DFT results

When Zn₄Se₃S (P4̄3m) is calculated with DFT (PBEsol), the polycrystalline shear modulus in the Voigt-Reuss-Hill approximation is 29.62 GPa, the VRH-averaged elastic modulus E is 77.60 GPa, the maximum zone-centre vibrational frequency of the computational cell is 286.8 1/cm, the enthalpy of mixing ΔH_mix from the F4̄3m end members ZnSe and ZnS is 7.298 meV per atom, the Hill-averaged Poisson ratio is 0.310 and the isotropic aggregate VP is 4.593 km s⁻¹.
When GaAlN₂ (P4/mmm) (biaxially strained by +1.2% in the (001) plane) is calculated with DFT (PBEsol), the polycrystalline shear modulus in the Voigt-Reuss-Hill approximation is 176.8 GPa, the VRH-averaged elastic modulus E is 423.8 GPa, the elastic constant C11 is 497.6 GPa, the elastic constant C12 is 8.52 GPa and the elastic constant C13 is 170.6 GPa.
When Au₂S (Pn3̄m) is calculated with PET-MAD-S 1.6 (machine-learned potential), the polycrystalline shear modulus in the Voigt-Reuss-Hill approximation is 5.40 GPa, the VRH-averaged elastic modulus E is 15.80 GPa, the elastic constant C11 is 73.34 GPa, the elastic constant C12 is 67.43 GPa, the elastic constant C44 is 8.08 GPa and the Hill-averaged Poisson ratio is 0.462.
When BaMg2Bi2 (P-3m1) (on the lattice of BaMg2Sb2) is calculated with MACE-MPA-0 (machine-learned potential), the polycrystalline shear modulus in the Voigt-Reuss-Hill approximation is 22.29 GPa, the VRH-averaged elastic modulus E is 57.49 GPa, the elastic constant C11 is 75.36 GPa, the elastic constant C12 is 30.98 GPa, the elastic constant C13 is 33.21 GPa and the elastic constant C33 is 65.40 GPa.
We ran PET-OMAD-S (machine-learned potential) on rocksalt InN (Fm3̄m) and found that its polycrystalline shear modulus in the Voigt-Reuss-Hill approximation is 99.70 GPa, its VRH-averaged elastic modulus E is 250.7 GPa, its elastic constant C11 is 270.6 GPa, its elastic constant C12 is 122.7 GPa, its elastic constant C44 is 121.8 GPa and its maximum zone-centre vibrational frequency of the computational cell is 489.8 1/cm.
We ran SevenNet-0+D3(BJ) (machine-learned potential) on BiSbSeTe₂ (P2₁/m) and found that its polycrystalline shear modulus in the Voigt-Reuss-Hill approximation is 11.38 GPa and its VRH-averaged elastic modulus E is 31.11 GPa.
When In₄Sb₃As (P4̄3m) is calculated with DFT (PBEsol), the polycrystalline shear modulus in the Voigt-Reuss-Hill approximation is 20.30 GPa, the VRH-averaged elastic modulus E is 52.99 GPa, the maximum zone-centre vibrational frequency of the computational cell is 191.0 1/cm, the enthalpy of mixing ΔH_mix from the F4̄3m end members InAs and InSb is 14.84 meV per atom, the Hill-averaged Poisson ratio is 0.305 and the empirically estimated Vickers hardness is 3.066 GPa.
We ran PET-MAD-S 1.6 (machine-learned potential) on HfNbGe₂ (P4/mmm) and found that its polycrystalline shear modulus in the Voigt-Reuss-Hill approximation is 54.29 GPa, its VRH-averaged elastic modulus E is 144.4 GPa, its elastic constant C11 is 218.7 GPa, its elastic constant C12 is 172.5 GPa, its elastic constant C13 is 34.59 GPa and its elastic constant C33 is 351.3 GPa.